| Compound | Symmetry | Method | Result |
|---|---|---|---|
| Pb5Co2 | R-3m | WC | unit cell volume (hexagonal axes, Z = 3) 499.6 Å³; volume per atom 23.79 Å³ |
| Mg3Si4B6F40 | P-3 | r2SCAN meta-GGA | unit cell volume (Z = 1) 706.0 Å³ |
| Sn3Co2 | C2/m | PET-OMat-S (machine-learned potential) | unit cell volume (Z = 6) 583.7 Å³ |
| ZrMgNa2Te4 | P2/m | r2SCAN+SOC | cell volume V 232.9 Å³; number of formula units Z 1 |
| aluminate sodalite WAl6Ca4O16 | I-43m | DFT (PBE) | cell volume (Z = 2) 844.0 Å³ |
| MgLa2O4 | Cmce | HSE06 hybrid DFT | unit cell volume (28 atoms) 382.7 Å³; volume per atom 13.67 Å³ |
| rhodium silicide (RhSi) | P21/c | rev-vdW-DF2 | volume of the conventional unit cell 106.7 Å³; number of atoms in the cell 8 |
| In3Eu2Ca2Ge4 | C2/m | PBE+U | unit-cell volume (Z = 2) 570.7 Å³ |
| Ni2SiAs | P21/m | DFT (PBE) | conventional cell volume 107.6 Å³; number of atoms in the cell 8 |
| GaAlNAs | Pmm2 | DFT (PBEsol) | volume of the conventional unit cell (4 atoms) 64.14 Å³ |
| tetragonal lanthanum dicarbide | I4/mmm | DFT (PBEsol) | volume of the conventional unit cell (6 atoms) 98.88 Å³ |
| MgSb2 | Pna21 | r2SCAN+rVV10 | volume of the unit cell (12 atoms) 427.2 Å³ |
| AgBaSb | P-6m2 | vdW-DF3-opt2 | cell volume V 281.0 Å³; number of formula units Z 3 |
| Co6MoW | P-6m2 | DFT (PBE) | unit cell volume 92.16 Å³; number of formula units Z 1; volume per atom 11.52 Å³ |
| Al4Pt2Ti | R-3m | SevenNet-l3i5 (machine-learned potential) | cell volume V (hexagonal axes) 334.0 Å³; number of atoms in the cell 21; volume per atom 15.90 Å³ |
| Mo3Al5 | P4/mmm | LAK | cell volume V (8 atoms) 123.4 Å³; volume per atom 15.42 Å³ |